Computed values

harmonic phonons (r2SCAN, with PBEsol's Born charges) predicts that orthorhombic Na2HgF6 [Pnnm] has a vibrational entropy at 298 K by r2SCAN of 270.0 J/(mol K), a harmonic heat capacity at 298 K by r2SCAN of 199.8 J/(mol K), a highest phonon at Γ without the LO shift by r2SCAN of 483 cm⁻¹, a most imaginary phonon (negative, or 0 if there is none) by r2SCAN of 0 cm⁻¹, a lowest optical phonon at Γ (negative if imaginary) by r2SCAN of 44 cm⁻¹ and a mean phonon frequency by r2SCAN of 222 cm⁻¹.